First-principles data

[PET-OMat, harmonic, at constant volume, on a structure that the potential relaxed and DFT didn't] tetragonal CaIr2O5 (space group P42/mnm): harmonic heat capacity at 298 K by a learned potential = 152.0 J/(mol K)
[PET-MAD, harmonic, at constant volume, on a structure that the potential relaxed and DFT didn't] orthorhombic Ta3Bi5 (space group Pmma): harmonic heat capacity at 298 K by a learned potential = 196.0 J/(mol K)
[a learned potential, harmonic, at constant volume, without any electrons' part, on a structure that the potential relaxed and DFT didn't] tetragonal TiO2 (space group I41/amd): harmonic heat capacity at 298 K by a learned potential = 54.6 J/(mol K) [expt.: TiO2 (phase not stated): heat capacity 56.7 J/(mol K) (298 K)]
[a learned potential, harmonic, at constant volume, without any electrons' part, on a structure that the potential relaxed and DFT didn't] cubic Ba3BiO (space group Pm-3m): harmonic heat capacity at 298 K by a learned potential = 121.0 J/(mol K)
[a learned potential, harmonic, at constant volume, on a structure that the potential relaxed and DFT didn't] KNdO2 (space group P63/mmc): harmonic heat capacity at 298 K by a learned potential = 88.4 J/(mol K)
[a learned potential, harmonic, at constant volume, without any electrons' part, on a structure that the potential relaxed and DFT didn't] rhombohedral Sc2GeTe4 (space group R-3m): harmonic heat capacity at 298 K by a learned potential = 168.7 J/(mol K)
[PET-MAD, harmonic, at constant volume, on a structure that the potential relaxed and DFT didn't] monoclinic YSi5 (space group P2/m): harmonic heat capacity at 298 K by a learned potential = 126.0 J/(mol K)
[PET-MAD, harmonic, at constant volume, on a structure that the potential relaxed and DFT didn't] monoclinic ScTiPt2 (space group P21/m): harmonic heat capacity at 298 K by a learned potential = 94.4 J/(mol K)